Simulation summary

Formula, Space group, Theory, Result
ScB (scandium monoboride), R3̄m, r2SCAN+rVV10, cell volume (hexagonal axes) 164.5 Å³; number of atoms in the cell 12
AuMoTi₂, Fm3̄m, r2SCAN+SOC, cell volume V (16 atoms) 255.1 Å³
KAuCl3, I4/mmm, r2SCAN+rVV10, conventional cell volume (20 atoms) 550.0 Å³
La10OSe14, I41/acd, revTPSS, unit cell volume (Z = 8) 5326 Å³